Simulation summary

compound, symmetry, functional, remark, result
Fe3Ga2Si4, Cmcm, PBEsol, -, volume of the unit cell (36 atoms) 439.8 Å³
MnRuAs, No. 189, PBE, -, cell volume (Z = 3) 133.2 Å³
Ga3PAsSb, P3m1, PBE+D3, -, volume of the unit cell (Z = 1) 147.2 Å³; volume per atom 24.53 Å³
double perovskite Ba2CoMoO6, -, PBE, not the ground state, unit cell volume 533.4 Å³; number of formula units Z 4; volume per atom 13.34 Å³
ZnCd5Se2Te4, P3m1, PBEsol, -, cell volume (12 atoms) 373.5 Å³
Fe2Ni3, I4/mmm, r2SCAN, -, unit cell volume 110.1 Å³; number of formula units Z 2
eta2-CuAl, -, r2SCAN, -, unit cell volume 273.8 Å³; number of atoms in the cell 20
AlTaO4, Cmmm, r2SCAN, -, conventional cell volume (12 atoms) 124.0 Å³
Si3CGe2, No. 156, PBEsol, -, unit cell volume 104.7 Å³; number of atoms in the cell 6
InGaAl2O6, No. 8, PBEsol, -, volume of the unit cell 208.2 Å³; number of formula units Z 2
L10 NiPt, No. 123, r2SCAN, -, unit cell volume (Z = 1) 26.24 Å³
KV3Se3, No. 11, r2SCAN, -, conventional cell volume 319.1 Å³; number of atoms in the cell 14